| Formula | Space group | Theory | Result |
|---|---|---|---|
| La3RhSi2 | Pnma | r2SCAN | C44 35.7 GPa; C55 29.2 GPa; C66 29.8 GPa |
| Fe2Ni8Ir | C2/m | r2SCAN | C11 368 GPa; C12 183 GPa; C13 112 GPa; C22 294 GPa; C23 183 GPa; C33 367 GPa |
| NbPt3 | P21/m | r2SCAN | C46 -10.8 GPa |
| BaSm2PdO5 | P4/mbm | r2SCAN | C11 213 GPa; C12 112 GPa; C13 86.2 GPa; C33 272 GPa; C44 57.5 GPa; C66 79.2 GPa |
| Zr2NiPdCu2In2 | P-4m2 | r2SCAN | C11 225 GPa; C12 74.2 GPa; C13 124 GPa; C33 177 GPa; C44 76.5 GPa; C66 29.6 GPa |
| KCu2(SO4)2(OH)2 | C2/m | r2SCAN | C11 80.9 GPa; C12 28.8 GPa; C13 30.1 GPa; C22 69.9 GPa; C23 28.0 GPa; C33 48.8 GPa |
| SrSi7P10 | P1 | r2SCAN | C24 -5.7 GPa; C25 4.8 GPa; C26 13.5 GPa; C34 4.0 GPa; C35 11.6 GPa; C36 -10.4 GPa |
| titanium dioxide | Pbcn | r2SCAN | C11 274 GPa; C12 154 GPa; C13 149 GPa; C22 331 GPa; C23 140 GPa; C33 413 GPa |
| LaCrO4(OH) | P21/c | r2SCAN | C44 22.0 GPa; C55 45.4 GPa; C66 25.5 GPa; C15 -5.5 GPa; C25 3.5 GPa; C35 -4.0 GPa |
| MnPd3Au2 | Cmmm | r2SCAN | C11 198 GPa; C12 118 GPa; C13 154 GPa; C22 200 GPa; C23 148 GPa; C33 199 GPa |
| C14H11ClN2O | P-1 | r2SCAN+rVV10 | C11 34.3 GPa; C12 12.8 GPa; C13 8.8 GPa; C22 22.5 GPa; C23 4.1 GPa; C33 23.1 GPa |
| ZnAuF6 | P21/c | r2SCAN | C11 46.3 GPa; C12 34.8 GPa; C13 -1.0 GPa; C22 62.2 GPa; C23 5.5 GPa; C33 109 GPa |
| MgZnNiMnTi4O12 | P1 | r2SCAN+U | C44 68.9 GPa; C55 79.3 GPa; C66 77.4 GPa; C14 -26.8 GPa; C15 1.3 GPa; C16 2.9 GPa |
| Ag2AlBO4 | I-4 | r2SCAN | C16 -4.0 GPa |
| MnRh4Zn5 | C2/m | r2SCAN | C46 -17.2 GPa |
| FeO(O2)(SO4) | P-1 | r2SCAN+rVV10 | C24 1.3 GPa; C25 -3.6 GPa; C26 0.2 GPa; C34 -1.6 GPa; C35 3.6 GPa; C36 0.7 GPa |